{"compound": "Hf₂TiC₂N", "space_group": "I4mm", "method": "DFT (PBE)", "cell volume V [Å³]": 138.9, "number of formula units Z": 2, "volume per atom [Å³]": 11.58}
{"compound": "GeSnS₃Se", "space_group": "P3m1", "method": "PBE+D3(BJ)", "cell volume V [Å³]": 130.1, "number of formula units Z": 1}
{"compound": "Ni12AlO26", "space_group": "R-3", "method": "r2SCAN meta-GGA", "cell volume V (hexagonal axes) [Å³]": 1182, "number of atoms in the cell": 117}
{"compound": "LiSc₂TaO₆", "space_group": "Pmn2₁", "method": "r2SCAN meta-GGA", "cell volume V [Å³]": 232.2, "number of formula units Z": 2}